We ran r2SCAN on SnSi6 (P63/mmc, No. 194) and found that its unit cell volume is 290.8 Å³ and its number of atoms in the cell is 14. We ran r2SCAN on BaSrCa2P2O (I4mm, No. 107) and found that its unit cell volume (Z = 2) is 345.5 Å³ and its volume per atom is 24.68 Å³. We ran PBEsol on Ta3CuAu2Zn6 (Cmmm) and found that its unit cell volume is 358.8 Å³ and its number of atoms in the cell is 24. When CrAs (Pnma, No. 62) is calculated with vdW-DF3-opt2, the unit cell volume is 120.2 Å³ and the number of formula units Z is 4. When RbNaIn2Si2 (P4mm, No. 99) is calculated with PBEsol, the unit cell volume is 166.2 Å³, the number of atoms in the cell is 6 and the volume per atom is 27.71 Å³. When Ge4SSe2Te (Cmmm, No. 65) is calculated with SevenNet-0 (machine-learned potential), the unit cell volume (16 atoms) is 374.1 Å³. When TaMo6Cr (Cmmm) is calculated with HISS, the unit cell volume (16 atoms) is 242.5 Å³. When Cu2PtO5 (C2/c, No. 15) is calculated with r²SCAN+U, the unit cell volume is 335.0 Å³ and the number of formula units Z is 4. We ran MACE-MPA-0 (machine-learned potential) on Li8TiSnO8 (Amm2) and found that its unit cell volume (Z = 2) is 384.9 Å³. We ran HSEsol on Sr3TiGeO7 (I4mm) and found that its unit cell volume (Z = 2) is 291.7 Å³ and its volume per atom is 12.15 Å³. We ran HSE06 on WFe (Cmmm, No. 65) and found that its unit cell volume is 154.8 Å³ and its number of atoms in the cell is 12. We ran PBEsol on Ta2MnFe3 (P63/mmc, No. 194) and found that its unit cell volume (12 atoms) is 149.5 Å³.